First-principles data

Q: What does DFT (r2SCAN) give for Hg2XeF6(150) surface [Cmce, #64] (remark: perhaps lowered by a distortion)?
A: The surface energy is 0.2 J/m².

Task: estimate the r²SCAN+rVV10 with HSE06 band edges result for a Fe atom occupying a Cu lattice site (Fe_Cu) in CuIn3P2Te2 [P-4m2, #115] (in the growth that favours it most).
Answer: formation energy with Fermi level at valence band top (charge +1) 1.07 eV, formation energy with Fermi level at valence band top (charge 0) 1.76 eV and formation energy with Fermi level at valence band top (charge -1) 3.31 eV

Q: What does MACE-MPA-0 (machine-learned potential) give for ordered Pd5Mg0.5Zn0.5 [C2/m, #12]?
A: The shear modulus (Hill average) is 43.38 GPa, the Young's modulus (Hill average) is 117.6 GPa, the Poisson's ratio (Hill average) is 0.355, the longitudinal speed of sound in a polycrystal is 4.327 km/s, the transverse speed of sound in a polycrystal is 2.049 km/s and the elastic Debye temperature is 275.6 K.

Q: What does DFT (r2SCAN) give for VMo4GeB2 [I4/mcm, #140]?
A: The formation energy is -0.5 eV per atom.